DFT results

LDA predicts that Y2AlCo3 (R-3m) has a unit-cell volume (hexagonal axes) of 267.7 Å³ and a number of formula units Z of 3.

r2SCAN gives hexagonal Mg₂TiB₆ (P6/mmm, hexagonal) a cell volume V (Z = 1) of 83.07 Å³.

MACE-MPA-0 (machine-learned potential) gives tetragonal Ba₂OsP₂ (I4/mmm, tetragonal) a unit cell volume (10 atoms) of 313.9 Å³.

r2SCAN gives Sc3In3(NO3)2F16 (P-1) a conventional cell volume of 440.7 Å³, a number of formula units Z of 1 and a volume per atom of 14.69 Å³.

MACE-MPA-0 (machine-learned potential) predicts that rhombohedral IrPtGe₂Si₂ (R-3m, rhombohedral) has a volume of the conventional unit cell (hexagonal axes, 18 atoms) of 305.6 Å³.

PET-OMat-S (machine-learned potential) gives orthorhombic InGaBP₃ (Imm2, orthorhombic) a cell volume of 228.2 Å³ and a number of atoms in the cell of 12.

r²SCAN+rVV10 predicts that Sr₂Bi₂CuO₆ (Bi2201) (Cccm, orthorhombic) has a unit cell volume of 686.8 Å³ and a number of atoms in the cell of 44.

PBEsol gives rhombohedral PtNi₃Si₄ (R3, rhombohedral) a cell volume V (hexagonal axes, 24 atoms) of 288.5 Å³ and a volume per atom of 12.02 Å³.

r2SCAN gives tetragonal Ti₃Cu₂ (I4/mmm, tetragonal) a volume of the conventional unit cell (Z = 2) of 147.4 Å³ and a volume per atom of 14.74 Å³.

SCAN predicts that hexagonal ScV₂N₂Br (P-6m2, hexagonal) has a unit cell volume (6 atoms) of 77.81 Å³ and a volume per atom of 12.97 Å³.

EAM (force field) gives body-centered cubic Au a cell volume (2 atoms) of 34.51 Å³.

r²SCAN+D3(BJ) predicts that SnS2 (R-3m) has a unit cell volume (hexagonal axes) of 621.6 Å³ and a number of formula units Z of 9.

PET-OMat-S (machine-learned potential) predicts that monoclinic Zn₂Ge₂As₃P (C2, monoclinic) has a unit cell volume (16 atoms) of 363.6 Å³.

PBE predicts that rock-salt YN (Fm-3m) has a volume of the unit cell (8 atoms) of 118.0 Å³.

r2SCAN gives tetragonal KB₂C (I4/mmm, tetragonal) a conventional cell volume of 222.2 Å³, a number of atoms in the cell of 16 and a volume per atom of 13.89 Å³.

PET-OMat-S (machine-learned potential) predicts that rhombohedral InGa₃N₄ (R3m, rhombohedral) has a conventional cell volume (hexagonal axes) of 307.4 Å³ and a number of formula units Z of 3.